Calculated properties

crystal	symmetry	case	method	remark	result
ScCoIn5	P4/mmm	-	r2SCAN meta-GGA	-	minimum Co–In interatomic distance 2.67 Å; shortest In–In distance 2.89 Å; minimum Sc–In interatomic distance 3.14 Å
a-Zr₀.₆₃Ta₀.₂La₀.₁₇Ox	-	-	r²SCAN+rVV10	a learned potential made the glass	electronic dielectric constant 4.48; static dielectric constant 21.3
Ga3AlN2As2	P3m1	Se substituting for As (next to 1 Al and 3 Ga), 1 in 8	GGA-PBEsol	-	energy of substitution -0.41 eV
SnAl₄Au₃Sr₂	P4̄m2, #115	-	r2SCAN meta-GGA	-	Fermi-level density of states g(EF) in the presence of SOC 0.38 per eV per atom
TaOF₂	P4/mmm, #123	-	r²SCAN+rVV10	-	crystallographic density Dx 6.08 g/cm^3; energy relative to the most stable decomposition products 260 meV/atom; crystal binding energy relative to isolated atoms 6.22 eV per atom; electronic density of states at the Fermi level N(EF) 0.33 per eV per atom
Pm-3m YAg(100) on R-3m LiCoO2(10-14)	-	-	r²SCAN+rVV10 with HSE06 band edges	this method failed a lab check: a barrier's change between two metals on one substrate	electron barrier height 1.31 eV; hole barrier height 2.94 eV
BeHg₃STe₃	R3m, #160	-	GGA-PBEsol	-	lowest optical phonon frequency at Γ (imaginary shown as negative) 16.65 cm⁻¹
amorphous Si37Te63	-	-	r²SCAN+rVV10	a learned potential made the glass	mass density ρm 4.31 g/cm^3
TlKGeSe₃	C2/m, #12	-	HSE06 hybrid DFT	-	calculated band gap 1.89 eV
SO₂	P4₂/mbc, #135	-	r²SCAN+D3(BJ)	-	lowest optical phonon frequency at Γ (imaginary shown as negative) -38.26 cm⁻¹
CaBa₃	P6̄m2, #187	-	r2SCAN meta-GGA	-	lattice parameter a 4.353 Å; lattice constant c 14.43 Å; crystallographic density Dx 3.170 g/cm^3; average nearest-neighbor distance 4.297 Å; smallest interatomic separation 4.278 Å
ZnBa₄O	Cmcm, #63	(310) slab	PET-MAD	-	adsorption energy of intact NH₃ from a machine-learned potential, with geometries optimized by the same potential -0.60 eV
Ba5Mg2	Ibam	(110) surface, ending in half a plane of Ba over Mg	r2SCAN meta-GGA	-	half the trace of the surface stress tensor (tensile positive) 0.0 N/m
HfP2O7	P21/c	-	HSEsol	-	magnetic moment 0.00 μB/atom
Ga₂Pd₃Hf	P3̄m1, #164	-	HSE06 hybrid DFT	-	density of states N(E) averaged over approximately EF ± 0.4 eV 0.344 states/eV per atom
C₁₂H₁₈N₂Zn	P1̄, #2	-	r²SCAN+rVV10 shifted to the HSE06 gap	-	principal refractive index at 589 nm (41° from b) 1.64; 589 nm refractive index along an indicatrix axis inclined at 50° to a 1.82; n(589 nm) at 28° from c 1.95